Calculated properties

* Rb6O2Se (P31m): HSE06 computed band gap 2.34 eV